Calculated properties

SrMgZn2In2 (P-3m1); PET-OMat-S (machine-learned potential); minimum optical phonon frequency ω_min at the Γ point (imaginary modes negative): 22.02 cm^-1
MoPd6Zn (P4/mmm); DFT (r2SCAN); minimum optical phonon frequency ω_min at the Γ point (imaginary modes negative): 102.3 cm^-1
NbVPd2 (P4/mmm), using the TaNbPd2 cell parameters; MACE-MPA-0 (machine-learned potential); minimum optical phonon frequency ω_min at the Γ point (imaginary modes negative): 103.3 cm^-1
ReNi2 (Cmcm); SevenNet-0 (machine-learned potential); minimum optical phonon frequency ω_min at the Γ point (imaginary modes negative): 86.51 cm^-1
Be4CdTe5 (I-4m2), -0.8% strain applied along the [001] axis; GFN1-xTB (tight binding); minimum optical phonon frequency ω_min at the Γ point (imaginary modes negative): 47.15 cm^-1
Ga5P3AsSb (R3m); GFN1-xTB (tight binding); minimum optical phonon frequency ω_min at the Γ point (imaginary modes negative): 27.30 cm^-1
K2TlTaSe4 (I-42m), biaxially strained by -3.6% in the (001) plane, cell otherwise fixed; DFT (PBEsol); minimum optical phonon frequency ω_min at the Γ point (imaginary modes negative): 43.02 cm^-1; average high-frequency dielectric constant: 6.222; long-wavelength refractive index n∞ averaged over polarisation directions: 2.494; ne − no: 0.434
CuO (F-43m), +2.4% uniaxial strain along [110], other dimensions held; hybrid DFT (HSE06) (remark: doubtful: the cells may differ in a second way, such as a distortion that only some of them made, so their differences needn't come from the stated change); minimum optical phonon frequency ω_min at the Γ point (imaginary modes negative): 140.9 cm^-1